Computed values

compound, space group, case, method, result
CaCr2(PO4)2, P-1, -, r2SCAN+U, dE_g/dP -28.6 meV/GPa; calculated band gap volume deformation potential 2.25 eV; calculated derivative of the smallest direct gap with respect to ln V 2.26 eV; d ln M/d ln V 0.10; bulk modulus B 78.8 GPa
AgHg2GaS4, I-42m, -, PET-MAD-S 1.6 (machine-learned potential), K0 58 GPa
La2Rh3Ir, R-3m, -, DFT (r2SCAN), E_form -0.75 eV atom⁻¹
Na3LiP2O7, C2221, -, r2SCAN+rVV10, density 2.78 g cm⁻³; E_hull (compound itself excluded from the hull) -8 meV atom⁻¹; energy of cohesion 4.95 eV atom⁻¹
C12H12N2O4S2, C2/c, -, r2SCAN+rVV10, mean Bader atomic volume of carbon 9.0 Å^3; mean Bader atomic volume of hydrogen 5.6 Å^3; mean Bader atomic volume of oxygen 15.2 Å^3; mean Bader atomic volume of nitrogen 13.0 Å^3; mean Bader atomic volume of sulfur 32.3 Å^3
Nb2PtSi2, Immm, -, hybrid DFT (HSE06), calculated band-gap energy 0.00 eV
La3Ga5SnO14, P321, "neutral Sn vacancy, Sn-rich", DFT (r2SCAN), ΔM_net 0.0 μB
At2Br, C2, -, r2SCAN+rVV10, occupation n_6p per At atom 4.9; mean energy of the filled astatine 6p states measured from the valence band edge -1.93 eV; occupation n_4p per Br atom 5.2; mean energy of the filled bromine 4p states measured from the valence band edge -2.61 eV